According to r²SCAN, Sc4NiRu2Sn (R-3m) has a d ln μ/d ln V of the magnetic moment μ of 3.87 and a bulk modulus of 122 GPa.

According to HSE06, a Be-on-Ga substitution neighboring a Si-on-As substitution in gallium arsenide (GaAs) has a (0/-1) defect level above the top of the valence band of 0.12 eV, a (0/-1) defect level below the bottom of the conduction band of 1.23 eV, a (-1/-2) defect level above the top of the valence band of 0.39 eV and a (-1/-2) defect level below the bottom of the conduction band of 0.96 eV.

According to r²SCAN+U+rVV10, Rb2CuMnBr6 (I4/mmm) has a Cu–Br nearest-neighbor distance of 2.47 Å, a Mn–Br nearest-neighbor distance of 2.54 Å and a Rb–Br nearest-neighbor distance of 3.65 Å.

At the r²SCAN level, Pt2Al3Ge (Pnma) shows a V/N of 17.1 Å³ per atom.

According to r²SCAN with HSE06 band edges, Al on Si's site in LiSi2N3 (Cmc21) (remark: further charges may be stable) has a ZPL (e⁻ capture at q = 0) of 5.21 eV, an E$_{rel}$ (e⁻ capture at q = 0) of 1.00 eV, an avg. phonon energy (e⁻ capture at q = 0) of 79 meV, a HR factor S, lower limit (e⁻ capture, charge state 0) of 12.7, a classical NMP barrier (e⁻ capture, initial charge state 0) of 4.45 eV and a photoluminescence peak energy for radiative recombination of a conduction-band electron with the defect in charge state 0 of 4.21 eV.

At the r²SCAN level, Rb3Nd(BO3)2 (P-3m1) shows an electron eff. mass (ab plane) of 0.66 m0 and an electron effective mass along the c axis of 0.41 m0.

At the r²SCAN level, calcium nickel niobium oxide (Ca$_2$NiNbO$_6$) (P2$_1$/m) shows a net magnetization of 0.00 μB/atom.

At the r²SCAN level, Ca6HfO8 (Fm-3m) shows a convex hull distance ΔE$_{hull}$ of 12 meV/atom, an E$_{coh}$ of 6.12 eV/atom, a density of 4.20 g/cm^3 and a formation energy E$_f$ calculated with spin–orbit coupling (SOC) of -3.351 eV/atom.